CaCuO2 (space group Cmmm); r2SCAN; d_max from Ca to its first coordination shell: 2.536 angstrom